DFT results

CaRbCl3 in R-3c by G0W0@r²SCAN (with r²SCAN's spin-orbit coupling added) -> computed minimum direct band gap (G0W0+SOC) 8.51 eV, smallest vertical gap minus band gap by single-shot GW including spin-orbit effects 0.00 eV
SnCaCs2H6 in P4mm by G0W0@r²SCAN (with r²SCAN's spin-orbit coupling added) -> computed minimum direct band gap (G0W0+SOC) 1.00 eV, smallest vertical gap minus band gap by single-shot GW including spin-orbit effects 0.00 eV
Ba2AsCl in P6_3/mmc by G0W0@r²SCAN (with r²SCAN's spin-orbit coupling added) -> computed minimum direct band gap (G0W0+SOC) 2.37 eV, smallest vertical gap minus band gap by single-shot GW including spin-orbit effects 0.07 eV
CaHSeI in Pmn2_1 by G0W0@r²SCAN (with r²SCAN's spin-orbit coupling added) -> computed minimum direct band gap (G0W0+SOC) 5.82 eV, smallest vertical gap minus band gap by single-shot GW including spin-orbit effects 0.00 eV
In2HgS4 in I-4 by G0W0@r²SCAN (with r²SCAN's spin-orbit coupling added) -> computed minimum direct band gap (G0W0+SOC) 2.35 eV, smallest vertical gap minus band gap by single-shot GW including spin-orbit effects 0.00 eV
Cs2As3 in Fmmm by G0W0@r²SCAN (with r²SCAN's spin-orbit coupling added) -> computed minimum direct band gap (G0W0+SOC) 1.57 eV, smallest vertical gap minus band gap by single-shot GW including spin-orbit effects 0.02 eV
TaRbF6 in Fm-3m by G0W0@r²SCAN (with r²SCAN's spin-orbit coupling added) -> computed minimum direct band gap (G0W0+SOC) 11.83 eV, smallest vertical gap minus band gap by single-shot GW including spin-orbit effects 0.00 eV
rhombohedral SnCdO3 by G0W0@r²SCAN (with r²SCAN's spin-orbit coupling added) -> computed minimum direct band gap (G0W0+SOC) 3.19 eV, smallest vertical gap minus band gap by single-shot GW including spin-orbit effects 0.11 eV
BiCsO2 in C2/c by G0W0@r²SCAN (with r²SCAN's spin-orbit coupling added) -> computed minimum direct band gap (G0W0+SOC) 3.90 eV, smallest vertical gap minus band gap by single-shot GW including spin-orbit effects 0.00 eV
BaSiB2O6 in P1 by G0W0@r²SCAN (with r²SCAN's spin-orbit coupling added) -> computed minimum direct band gap (G0W0+SOC) 9.04 eV, smallest vertical gap minus band gap by single-shot GW including spin-orbit effects 0.10 eV
SbSBr in Pnma by G0W0@r²SCAN (with r²SCAN's spin-orbit coupling added) -> computed minimum direct band gap (G0W0+SOC) 2.72 eV, smallest vertical gap minus band gap by single-shot GW including spin-orbit effects 0.17 eV
AlNaK2H5 in C2 by G0W0@r²SCAN -> computed minimum direct band gap (G0W0+SOC) 1.28 eV, smallest vertical gap minus band gap by single-shot GW including spin-orbit effects 0.00 eV